Computed values

Cs2Pt3Te4 (space group Fmmm) by DFT-PBEsol → conventional cell volume 1186 Å³, number of formula units Z 4
Ba3Be3As2PH3 (space group R3) by DFT (LDA) → conventional cell volume (hexagonal axes, Z = 3) 614.6 Å³
NaTl4Nb3O14 (space group R-3m) by DFT (r2SCAN) → unit-cell volume (hexagonal axes) 872.5 Å³, number of formula units Z 3, volume per atom 13.22 Å³
Y2InSbTe6 (space group Cm) by DFT (LDA) → unit cell volume (Z = 2) 637.7 Å³, volume per atom 31.88 Å³
NaVTe3 (space group C2221) by hybrid DFT (HSE06) (remark: doubtful: it relaxed to a cell whose proportions differ from the given one's by over 8%) → conventional cell volume (20 atoms) 610.6 Å³, volume per atom 30.53 Å³
PbHg3Se2Te2 (space group R3m) by PET-OMat-S (machine-learned potential) → unit-cell volume (hexagonal axes, Z = 3) 677.6 Å³, volume per atom 28.23 Å³
GaAlTe3 (space group Cc) by r2SCAN+rVV10 → conventional cell volume (Z = 4) 632.6 Å³, volume per atom 31.63 Å³
Sc6Bi5Te (space group C2/m) by r2SCAN+rVV10 → unit cell volume 635.8 Å³, number of formula units Z 2
BaN2 (space group I4/mmm) by r2SCAN+rVV10 → volume of the conventional unit cell (6 atoms) 108.7 Å³
Sn2GeC (space group Pmm2) by SCAN → cell volume 86.04 Å³, number of atoms in the cell 4
MoTiAl2 (space group P4/mmm) by optB88-vdW → conventional cell volume 63.10 Å³, number of atoms in the cell 4
Li2MgO2 (space group P-3m1) by r2SCAN+rVV10 → volume of the conventional unit cell 41.80 Å³, number of formula units Z 1, volume per atom 8.360 Å³
Ba2AuTe3 (space group Cmcm) by r2SCAN+rVV10 → cell volume 867.1 Å³, number of atoms in the cell 24
Cr3SeI7 (space group P3m1) by r2SCAN+U+rVV10 → cell volume (Z = 1) 346.9 Å³, volume per atom 31.54 Å³
V2TiReS8 (space group Pm) by r2SCAN+D3(BJ) → conventional cell volume 421.4 Å³, number of formula units Z 2, volume per atom 17.56 Å³
GaSb by PBEsol+D3 → unit cell volume (8 atoms) 224.5 Å³, volume per atom 28.07 Å³
MgMn3SeSTe2 (space group Cm) by MACE-MPA-0 (machine-learned potential) → conventional cell volume (16 atoms) 458.7 Å³
Ti5WMn4 (space group P4/mmm) by hybrid DFT (HSE06) → unit cell volume (10 atoms) 135.4 Å³
Al2GeSiO7 (space group Cm) by MACE-MPA-0 (machine-learned potential) → unit cell volume (22 atoms) 237.1 Å³
RuSnPb (space group Ima2) by hybrid DFT (HSE06) → volume of the unit cell 243.5 Å³, number of atoms in the cell 12
LuScO3 (space group R3m) by DFT-PBEsol → unit-cell volume (hexagonal axes) 195.2 Å³, number of atoms in the cell 15
CsAsF6 (space group R-3) by DFT-PBE → unit-cell volume (hexagonal axes, 24 atoms) 458.0 Å³
C3I3N3 (space group R-3c) by DFT (LDA) → unit cell volume (hexagonal axes) 1012 Å³, number of atoms in the cell 54
Cu3TaSe4 (space group P-43m) by PET-OMat-S (machine-learned potential) → unit cell volume (Z = 1) 186.6 Å³